Cs2TeOF4 (space group Cmcm); DFT (r2SCAN); position of the strongest infrared absorption band: 343 1/cm; intensity of the strongest infrared line: 686 km/mol; IR intensity summed over all modes: 2065 km/mol; highest LO frequency of the IR-active modes: 853 1/cm